Simulation summary

Formula & Symmetry & Functional & Calculated band gap [eV] & measured \\
\hline
B3 beryllium selenide & - & r2SCAN+D3(BJ) & 3.09 & band gap = 4.0 eV \\
Fe5W3 & R32 & HSE06 & 0.00 & - \\
SrCaZr2O6 & P4/mmm, tetragonal & mTASK & 4.90 & - \\
Pb4SO3 & P-43m, cubic & HSE06 & 0.35 & - \\